compound; symmetry; system; functional; remark; result
Tl(0001)/diamond-structured C(110) interface; -; -; r2SCAN+rVV10; this method failed its lab check; "W_sep 1.67 J/m^2; effective work of adhesion min(W_sep, 2γ_metal) 0.94 J/m^2; contact angle (CA) 0 degrees"
ZnCa2Ge3; P63/mmc; -; r2SCAN; -; "reflectivity for light of wavelength 450 nm 50 %; reflectivity for light of wavelength 550 nm 52 %; reflectivity for light of wavelength 633 nm 50 %; reflectivity for light of wavelength 650 nm 50 %"
TiIr contact on 6H-SiC(000-1); -; -; r2SCAN with HSE06 band edges; this method failed its lab check; "n-type Schottky barrier height 0.82 eV; p-type Schottky barrier height 2.09 eV"
GaZnMgSbN4; Pc; -; HSE06; -; calculated energy band gap 2.23 eV
RhBa3; Cmcm; -; r2SCAN+rVV10; -; "bulk interlayer spacing 7.31 angstrom; closest atomic contact between neighboring layers 4.61 angstrom"
Zn2Cu2ZrSr; P-3m1; cell parameters taken from SrZrPt2Zn2; GAM; -; DOS within ~0.2 eV of E_F 0.685 states/eV per atom
C8H2Ag5N5O9; P-1; -; r2SCAN+rVV10; -; "hole effective mass at 5° from [01−1] 5.4 mₑ; hole effective mass m_h* at 3° from [100] 8.8 mₑ; hole effective mass at 17° from [1−1−1] 19 mₑ"
SbN9; R-3; -; evGW0@r2SCAN; -; "calculated lowest direct bandgap 5.295 eV; median ħω of optical transitions 8.298 eV"
In6IrSr; Pmma; neutral iridium vacancy defect (v_Ir), 32-atom simulation cell, with respect to the elemental phases; r2SCAN; -; E_form 1.45 eV
CoSrOSe; P63mc; -; r2SCAN shifted to the HSE06 gap; -; "refractive index extrapolated to infinite wavelength 2.15; electronic contribution to the dielectric constant 4.64; index of refraction n for 589 nm light 2.25; birefringence Δn at long wavelengths 0.157; birefringence at 589 nm 0.206; Abbe coefficient 14"
GeO; Pca21; conduction electrons; r2SCAN + spin-orbit coupling; -; "thermopower at 300 K for a doping level of 1e+18 cm⁻³ -602 μV K⁻¹; thermopower at 300 K for a doping level of 1e+19 cm⁻³ -406 μV K⁻¹; thermopower at 300 K for a doping level of 1e+20 cm⁻³ -225 μV K⁻¹; thermopower at 300 K for a doping level of 1e+21 cm⁻³ -93 μV K⁻¹"
RhTiAs; Pnma; -; the RPA on formation and cohesion (on r2SCAN's orbitals); -; cohesive energy E_coh from ACFDT-RPA 5.28 eV/atom